First-principles data

## Fe$_3$Pt (#139)
r²SCAN results
convex hull distance ΔE$_{hull}$: 49 meV per atom
cohesive energy of the solid: 5.08 eV atom⁻¹
DOS at the Fermi level: 0.51 per eV per atom
unenhanced Sommerfeld coefficient γ: 4.84 mJ/(mol K²)
density: 11.47 g/cm3
energy of formation including the spin-orbit interaction: -0.155 eV atom⁻¹

## ZrTiAs2 (P-6m2)
r²SCAN results
convex hull distance ΔE$_{hull}$: 10 meV per atom
cohesive energy of the solid: 5.21 eV atom⁻¹
DOS at the Fermi level: 0.41 per eV per atom
unenhanced Sommerfeld coefficient γ: 3.88 mJ/(mol K²)
density: 6.36 g/cm3